Q: What does optB86b-vdW give for YAlSi (Cmcm)?
A: The unit cell volume is 234.1 Å³ and the number of formula units Z is 4.

Q: What does r2SCAN+rVV10 give for LiSc2O3 (Cmmm)?
A: The unit cell volume (Z = 4) is 242.4 Å³.

Q: What does r2SCAN+U give for BaMnTaO5 (P-1)?
A: The unit cell volume (48 atoms) is 648.5 Å³.

Q: What does PBEsol give for IrAl2BiO8 (Cmmm) (remark: doubtful)?
A: The unit cell volume is 254.3 Å³, the number of formula units Z is 2 and the volume per atom is 10.60 Å³.

Task: estimate the MACE-MPA-0 (machine-learned potential) result for GaInPAs (Ima2).
Answer: unit cell volume 806.5 Å³ and number of formula units Z 8

Task: estimate the PET-OMAD-S (machine-learned potential) result for AuYS2 (P3m1).
Answer: unit cell volume (Z = 1) 93.44 Å³

Q: What does PBE give for copper (Fm-3m)?
A: The unit cell volume is 48.05 Å³ and the number of atoms in the cell is 4.

Task: estimate the HSE06+D3 result for krypton (P63/mmc) (remark: doubtful: the differences between the cells may be largely numerical noise or rounding).
Answer: unit cell volume 111.2 Å³, number of atoms in the cell 2 and volume per atom 55.61 Å³

Q: What does r²SCAN give for K2NiP2 (Cmcm)?
A: The unit cell volume (20 atoms) is 460.8 Å³ and the volume per atom is 23.04 Å³.

Task: estimate the PET-OMat-S (machine-learned potential) result for t-hafnia.
Answer: unit cell volume (6 atoms) 67.49 Å³

Task: estimate the GFN1-xTB (tight binding) result for Ti2CN (R-3m).
Answer: unit cell volume (hexagonal axes) 114.2 Å³ and number of atoms in the cell 12

Task: estimate the r²SCAN result for LiRaCuF6 (P312).
Answer: unit cell volume (9 atoms) 135.2 Å³

Q: What does PBE give for Cu2Al3 (P-3m1)?
A: The unit cell volume is 74.85 Å³ and the number of atoms in the cell is 5.

Q: What does MACE-MPA-0 (machine-learned potential) give for TiRu6Ge3Si3 (P3m1)?
A: The unit cell volume is 194.2 Å³ and the number of formula units Z is 1.

Task: estimate the PBEsol result for LiNbOsSi (F-43m).
Answer: unit cell volume 217.8 Å³ and number of formula units Z 4

Task: estimate the r2SCAN+rVV10 result for SbN2Te2 (C2/m).
Answer: unit cell volume (10 atoms) 296.0 Å³